Computed values

| crystal | space group | theory | energy of formation [eV per atom] |
|---|---|---|---|
| Bi2 Fe1 Ga1 O6 | P1, No. 1 | r2SCAN+U | -1.64 |
| Nb1 Pd3 Ta1 | Cmcm, No. 63 | r2SCAN | -0.33 |